Formula  Symmetry  Functional  E_above_hull [meV per atom]  Crystal binding energy relative to isolated atoms [eV atom⁻¹]  Total DOS at the Fermi energy [per eV per atom]  Sommerfeld constant without mass enhancement [mJ/(mol K²)]  D_calc [g/cm^3]  Formation energy per atom including spin-orbit coupling [eV atom⁻¹]
Pt2PdRh  P4/mmm  r2SCAN  0.0  5.27  1.17  11.00  16.71  -0.047